* GaSiAsSe (space group P3m1): r2SCAN+rVV10 field gradient Vzz (Ga) -8.82 ×10²¹ V/m², field gradient's asymmetry (Ga) 0.00, quadrupole coupling size (Ga) 36.5 MHz, highest NQR line (Ga) 18.2 MHz, field gradient Vzz (Si) -2.14 ×10²¹ V/m², field gradient's asymmetry (Si) 0.00
* Cs3Sr2PaS6 (space group C2/m): r2SCAN+rVV10 electrons per atom (filled shells, Cs 5p) 6.0, band centre from the valence band top (filled shells, Cs 5p) -7.67 eV, electrons per atom (filled shells, Pa 6d) 2.8, electrons per atom (filled shells, Pa 5f) 1.6, band centre from the valence band top (filled shells, Pa 5f) -0.61 eV, electrons per atom (filled shells, S 3p) 5.0
* ordered Mg0.5Cd0.25Zn0.25S (space group I-42m): r²SCAN density 3.28 g/cm³, energy above competing phases 22 meV/atom, cohesive energy 3.49 eV/atom
* CsCaMnCl6 (space group C2): r2SCAN+U+rVV10 electron mass (along [101]) 5.8 m_e, electron mass (along b) 10 m_e
* Li13P4N10Br3 (space group Fm-3m): r²SCAN (remark: has imaginary modes) most imaginary phonon frequency -62 cm-1, highest phonon frequency 1162 cm-1
* ZrTi2N (space group Cmmm): r²SCAN magnetic moment 0.00 μB per atom
* Ba2GeP2 (space group P21/c): r2SCAN+rVV10 rms displacement at 298 K (P, a) 0.103 Å, rms displacement at 298 K (P, b) 0.111 Å, rms displacement at 298 K (P, c) 0.099 Å
* BaBiGaO4 (space group P21/m): r²SCAN electron effective mass 1.00 electron masses
* Rb2S3 (010) (space group Cmc21), terminated by Rb over Rb and 2 S, from the bulk band edges: HSE surface ionization energy 3.50 eV
* KGdTe2 (space group R-3m): r2SCAN+rVV10 magnetic moment 0.00 μB per atom
* Zn3SSeTe (space group Cm): GGA-PBEsol (remark: without LO-TO splitting) highest zone-center phonon 303 cm⁻¹
* LiN3 (space group R-3m), +1.12% shear, axes [0001] and [1-100]: SCAN+rVV10 energy relative to the unstrained cell -0.131 meV/atom, shear stress -0.301 GPa